Computed values

Formula	Symmetry	Theory	Valence band edge splitting ΔEv between spin channels [eV]	Opposite-spin conduction band edge above the CBM [eV]
Bi1 K4 Pu3 S8	R-3m, #166	r²SCAN+rVV10	1.42	0.65
Cs1 F6 Mo1 Zn1	Imma, #74	r²SCAN+U	1.32	0.19
Gd1 O8 Se2 Tl1	P-3m1, #164	r²SCAN	0.00	0.14
KCrSn2Br8	P-1	r²SCAN+U+rVV10	0.00	1.20
Br2 Cl4 Cs2 U1	I4/mmm, #139	r²SCAN+U	1.03	0.96
C1 N2 O2 Yb2	P-3m1, #164	r²SCAN	0.25	3.56
C12H38CuO14S8	P-1, #2	r²SCAN+rVV10	0.40	2.54
Ba8 O22 V7	C2/m, #12	r²SCAN+U	2.21	0.42
Cl8 Np1 Pb1 Tl2	P2/m, #10	r²SCAN+U	0.18	0.69
F6 Fr1 Mo1	Immm, #71	r²SCAN+U	2.99	0.53
O24 P6 V5 W1	P1, #1	r²SCAN+U	0.43	0.17
Ce1 Cl8 Co2 Rb1	R-3, #148	r²SCAN+U+rVV10	1.40	0.45
Fe3 Mn1 O16 P4	Pmn21, #31	r²SCAN+U	0.16	0.69
CrCl3	C2/m	r²SCAN+U+rVV10	0.47	0.88
B1 K1 S4 U1	P21/m, #11	r²SCAN	0.51	0.86
F8 Li2 U1 Y1	I-4, #82	r²SCAN+U	5.85	0.17